Compound, Symmetry, System, Theory, Remark, Result, experiment
LiMgCd2, #139, "wavelength: 250, thickness: 10", "PBE, from the optical spectrum", -, ħω_p (Drude) 7.41 eV, -
HfSnS4, #74, -, rev-vdW-DF2, doubtful: it includes the strain energy of another functional's geometry, heat of formation -1.1 eV per atom, -
sodium indate, #166, -, PET-OMAD-S (machine-learned potential), without LO-TO splitting, highest phonon wavenumber at q = 0 (without LO–TO splitting) 465 1/cm, -
Hg2SiSe4, #82, -, r2SCAN+rVV10, -, calculated density 6.85 g cm⁻³; E_compound − E_competing phases -9 meV per atom; atomization energy per atom 2.81 eV per atom, -
Y4Bi3As, #221, -, GGA-PBEsol, "doubtful: the k-mesh, or the interpolation on it, may be too coarse", linear CTE α_avg (300 K) 12.25 ppm/K; Gruneisen gamma at 300 K 1.681, -
CaPd2Si2, #139, -, PET-OMat-S (machine-learned potential), -, volume 18 Å3/atom, -
Ba2Pb, Pnma, -, HSE, -, calculated minimum direct energy gap 0.38 eV; calculated density 5.86 g cm⁻³; E_compound − E_competing phases -81 meV per atom, -
Y2Ru2I, #166, -, r²SCAN, -, calculated density 6.40 g cm⁻³; E_compound − E_competing phases 52 meV per atom; atomization energy per atom 5.07 eV per atom; total DOS at the Fermi energy 0.34 per eV per atom, -
boron nitride, #187, under an applied pressure of 6 GPa, rev-vdW-DF2, -, B_0 185 GPa, "BN (cubic, F-43m) at ambient pressure: bulk modulus 400 GPa"
FeMoO4Cl, P4/nmm, -, r2SCAN+U, -, calculated density 3.51 g cm⁻³; E_compound − E_competing phases -7 meV per atom, -
Er2(C2O4)(HPO3)2·4H2O, #2, -, an optimally tuned hybrid, 4f levels left out, calculated VBM–CBM gap 8.0 eV, -
D03 YMg3, #225, -, GGA-PBEsol, -, calculated density 2.81 g cm⁻³; total DOS at the Fermi energy 0.50 per eV per atom, -